Ag2O3 in Fdd2 / DFT (r2SCAN) / unit-cell volume 500.3 Å³ / number of atoms in the cell 40
Ag2ZnSiS2Se2 in Fmm2 / DFT (r2SCAN) / unit-cell volume (Z = 4) 717.0 Å³
InGaAl2O6 (indium gallium aluminum oxide) in R3 / DFT (PBEsol) / unit-cell volume (hexagonal axes) 294.7 Å³ / number of atoms in the cell 30
Pb2ZrSnSe6 (lead zirconium tin selenide) in Cm / DFT (PBE) (remark: doubtful: it relaxed to a cell whose proportions differ from the given one's by over 8%) / unit-cell volume 709.5 Å³ / number of atoms in the cell 20
Ag2Se in Cmce / DFT (PBEsol) / unit-cell volume (12 atoms) 234.5 Å³
YMnC (yttrium manganese carbide) in P42/nnm / DFT (r2SCAN) / unit-cell volume (Z = 4) 199.1 Å³
Li2MgSnSe4 (lithium magnesium tin selenide) in I-42m / r²SCAN+rVV10 / unit-cell volume (16 atoms) 402.7 Å³ / volume per atom 25.17 Å³
K2AuAs (potassium gold arsenide) in P-3m1 / r²SCAN+rVV10 / unit-cell volume 467.5 Å³ / number of formula units Z 4 / volume per atom 29.22 Å³
Li2Sc2TeSe3 in R3m / revPBE / unit-cell volume (hexagonal axes) 712.3 Å³ / number of formula units Z 3 / volume per atom 29.68 Å³
Al2SbAs in P-4m2 / r²SCAN+rVV10 / unit-cell volume 103.3 Å³ / number of formula units Z 1
MgZn4S5 (magnesium zinc sulfide) in R3m / MACE-MPA-0+D3(BJ) (machine-learned potential) / unit-cell volume (hexagonal axes) 601.5 Å³ / number of formula units Z 3
WPd3 intermetallic in Fmmm / MACE-MPA-0 (machine-learned potential) / unit-cell volume 243.9 Å³ / number of atoms in the cell 16
InGa2AlSb4 in R3m / DFT (PBEsol) / unit-cell volume (hexagonal axes) 724.5 Å³ / number of atoms in the cell 24
Y3Ir2Au in P4/mmm / r²SCAN+D3(BJ)-ATM / unit-cell volume (Z = 1) 124.6 Å³ / volume per atom 20.77 Å³
Fe2WO6 (iron tungsten oxide) in I4/mmm / DFT (PBE) / unit-cell volume 1077 Å³ / number of formula units Z 4
zincblende GaAs in F-43m / PBEsol+D3(BJ) / unit-cell volume 180.2 Å³ / number of formula units Z 4
RaSr2Pb6As6 (radium strontium lead arsenide) in P-31m / DFT (PBEsol) / unit-cell volume (15 atoms) 460.0 Å³ / volume per atom 30.66 Å³
ScInGa2N4 (scandium indium gallium nitride) in Cm / DFT (r2SCAN) / unit-cell volume (16 atoms) 173.4 Å³
YMnPt6 intermetallic in P4/mmm / DFT (r2SCAN) / unit-cell volume (8 atoms) 128.9 Å³ / volume per atom 16.11 Å³
SnPb2Ge3 (tin lead germanide) in I-4m2 / DFT (PBE) / unit-cell volume 387.4 Å³ / number of formula units Z 2
Ga2NP in P-4m2 / DFT (PBEsol) / unit-cell volume (4 atoms) 61.53 Å³
TcFe5Al4 in P4/mmm / DFT (r2SCAN) / unit-cell volume (Z = 1) 127.3 Å³ / volume per atom 12.73 Å³
MgO (magnesium oxide) in P4/mmm / rev-vdW-DF2 / unit-cell volume (Z = 1) 32.11 Å³ / volume per atom 16.06 Å³
YPd2Al3 intermetallic in P6/mmm / r²SCAN+SOC / unit-cell volume (6 atoms) 104.6 Å³